Simulation summary

NaCa2SbO (P4/mmm)
functional: DFT-r2SCAN
energy above hull: 36 meV/atom
cohesive energy: 3.97 eV/atom
density: 3.78 g/cm³
formation energy with spin-orbit coupling: -1.844 eV/atom

Sr5Ru4O15 (P-3c1)
functional: DFT-r2SCAN
energy above hull: 0.0 meV/atom
cohesive energy: 5.28 eV/atom
density: 5.98 g/cm³